CaLa2PtGe2 (No. 62), (001) facet / DFT (r2SCAN) / work function: 2.96 eV
Ra3SbO (No. 221), (110) facet / r²SCAN+rVV10 / work function: 2.66 eV
vanadium(IV) sulfide, freestanding sheet, 2L, parallel orientation, S eclipsing S / DFT-LDA (remark: doubtful) / work function: 6.28 eV
MoTeSe, freestanding sheet / DFT (PBEsol) / work function: 4.70 eV
ThGeS (No. 164), (0001) facet / r²SCAN+rVV10 / work function: 4.86 eV
Hf2TcPd (No. 225), (110) facet / r²SCAN+rVV10 / work function: 4.42 eV
BaRh (No. 194), (10-10) facet / DFT (PBE) / work function: 1.94 eV
Ti2CN (No. 123), (110) facet, 10.6-Å-thick slab / DFT (PBEsol) / work function: 3.53 eV
Sr2Ca2Bi2O (No. 44), (100) facet, 12.0-Å-thick slab / DFT (r2SCAN) (remark: doubtful) / work function: 3.23 eV
WCrSi4 (No. 65), (100) facet, 4.5-Å-thick slab / DFT (PBE) (remark: doubtful) / work function: 4.33 eV
CeSn3 (No. 221), (111) facet, 8.2-Å-thick slab / DFT (PBE) / work function: 3.86 eV
TiSiGe (No. 22), (110) facet, 4.2-Å-thick slab / DFT (PBEsol) (remark: doubtful) / work function: 3.93 eV
S-MgCuAl2, (001) facet, 3.6-Å-thick slab / DFT (PBE) / work function: 4.08 eV
WCu5 (No. 182), (10-10) facet, 3.9-Å-thick slab / revPBE / work function: 3.81 eV
tetratantalum hafnium pentacarbide (No. 12), (100) facet, 18.2-Å-thick slab / AM05 / work function: 4.16 eV
Ta2BP (No. 166), (11-20) facet, 10.0-Å-thick slab / DFT (r2SCAN) / work function: 4.43 eV